DFT results

Formula	Space group	Functional	Bulk modulus of elasticity [GPa]
Nb1 Ru5 Zr4	P4/mmm	r2SCAN meta-GGA	200
Ga1 Sb1 Y2 Zr2	I4mm	r2SCAN meta-GGA	69.2
As1 Ca1 Mn2 O4	C2	r2SCAN+U	85.1
Ir1 Rh1 Y4	C2/c	r2SCAN meta-GGA	65.4